{"formula": "wurtzite-stannite Cu2CdSiS4", "case": "Se-for-Cu substitution (Se_Cu), sublattice concentration 1/8", "xc": "r2SCAN+rVV10", "total magnetic moment per cell [Bohr magnetons]": 0.971, "highest spin moment of any atom [Bohr magnetons]": 0.220}
{"formula": "Li2HgBr4", "sg": "P-42m", "case": "Sb-for-Hg substitution (Sb_Hg), sublattice concentration 1/4", "xc": "PBEsol+D3(BJ)", "total magnetic moment per cell [Bohr magnetons]": 1, "highest spin moment of any atom [Bohr magnetons]": 0.650}
{"formula": "K2NaCoN6O12", "sg": "Fm-3", "case": "neutral K vacancy defect (v_K), supercell size: 44 atoms", "xc": "r²SCAN", "total magnetic moment per cell [Bohr magnetons]": 1, "highest spin moment of any atom [Bohr magnetons]": 0.053}
{"formula": "LN-type ZnTiO3", "case": "Re-for-Ti substitution (Re_Ti), sublattice concentration 1/8", "xc": "r²SCAN", "total magnetic moment per cell [Bohr magnetons]": 3}
{"formula": "BaCu2O2", "sg": "I41/amd", "case": "As-for-O substitution (As_O), sublattice concentration 1/12", "xc": "r²SCAN", "total magnetic moment per cell [Bohr magnetons]": 1, "highest spin moment of any atom [Bohr magnetons]": 0.185}
{"formula": "K4HClBr2", "sg": "P2/m", "case": "S-for-Cl substitution (S_Cl), sublattice concentration 1/4", "xc": "r²SCAN", "total magnetic moment per cell [Bohr magnetons]": 1}
{"formula": "tetragonal SiS2", "case": "Mg-for-Si substitution (Mg_Si), sublattice concentration 1/8", "xc": "mBJ", "total magnetic moment per cell [Bohr magnetons]": 2, "highest spin moment of any atom [Bohr magnetons]": 0.311}
{"formula": "M-YTaO4", "sg": "C2/c", "case": "Sr substituting for Ta, 1 in 4", "xc": "r²SCAN", "total magnetic moment per cell [Bohr magnetons]": 3}
{"formula": "SnSi7C8", "sg": "C2", "case": "neutral C vacancy (site 3 of 4), 48-atom cell", "xc": "PBEsol", "remark": "doubtful: the cell isn't fully relaxed", "total magnetic moment per cell [Bohr magnetons]": 1.964, "highest spin moment of any atom [Bohr magnetons]": 0.125}